DFT results

monoclinic Bi2 La8 S1 Se1 Te4 (#12) / DFT-HSE06 / unit-cell volume 1045 Å³ / number of formula units Z 2
monoclinic Ge3 O4 Sn1 (#6) / r2SCAN+rVV10 / unit-cell volume 128.9 Å³ / number of formula units Z 1
rhombohedral BaPdCuGa intermetallic (#160) / DFT-r2SCAN / unit-cell volume (hexagonal axes, Z = 3) 280.2 Å³ / volume per atom 23.35 Å³
half-Heusler HfRhAs / SCAN / unit-cell volume 215.6 Å³ / number of atoms in the cell 12 / volume per atom 17.97 Å³